Crystal	Space group	Functional	Remark	Result
EuCu4Cd2In2	P63/mmc	PBE+U	another spin order may be lower	total spin moment per formula unit 7.21 μB
Sc2GaSn3	I41/amd	r²SCAN	-	magnetic moment 0.00 μB/formula unit
Mo2Pd3	C2/m	r²SCAN	-	magnetic moment per formula unit 0.00 μB
Sc2MnIr3	P-3m1	SCAN	another spin order may be lower	total spin moment 4.38 μB/formula unit
TlAgZn14S16	Cm	r2SCANh	-	total spin moment 0.00 μB/formula unit
Co7Ni9	Pm-3m	r²SCAN	-	total spin moment per formula unit 20.41 μB
AlAsO4	R32	r²SCAN	-	net magnetic moment per formula unit 0.00 μB
Sr3Bi2Se6	C2/m	r²SCAN	-	total magnetic moment per formula unit 0.00 μB
half-Heusler HfIrAs	-	r²SCAN	-	total magnetic moment per formula unit 0.00 μB
B2N	I-4m2	r²SCAN	-	net moment 0.00 μB/formula unit
Mg2NiMnO4	P4/mmm	GGA-PBE	-	total spin moment per formula unit 0.00 μB
Fe4GeSi3	R3	r²SCAN	-	net magnetic moment 0.00 μB per formula unit
AlCr3O6	R3	r²SCAN	-	magnetic moment 3.0 μB per formula unit
Sc3Cu5	P4/mmm	r²SCAN	-	total spin moment 0.00 μB per formula unit
Al3NiS6	R-3	HSE	another spin order may be lower	magnetic moment 1.03 μB per formula unit
Si(TeO3)2	P21	r2SCAN+rVV10	-	net magnetic moment per formula unit 0.00 μB
Er3AlN	Pm-3m	r²SCAN	4f moments left out	total magnetic moment 0.00 μB per formula unit
CdMn2SiO5	P4/nmm	PBE+U	-	magnetic moment 0.00 μB/formula unit
Cu2ZnSiTe2Se2	P1	r²SCAN	-	total magnetic moment per formula unit 0.00 μB
Tl2SnS3	C2/m	r2SCAN+rVV10	-	net moment per formula unit 0.00 μB
Cs2CaV4O12	P4/mmm	PBE+U	-	net moment per formula unit 0.00 μB
TaFe4Zn	F-43m	LDA	-	net magnetic moment 4.69 μB/formula unit
LiFeO2	P-4m2	r2SCAN+U	-	net magnetic moment per formula unit 0.00 μB
Pt5CdP	P4/mmm	r²SCAN	-	total spin moment per formula unit 0.00 μB